Crystal; Space group; Theory; Lowest optical phonon at the zone centre (negative if imaginary) [cm⁻¹]
TiZr₃O; Pm3̄m; DFT (r2SCAN); 160.1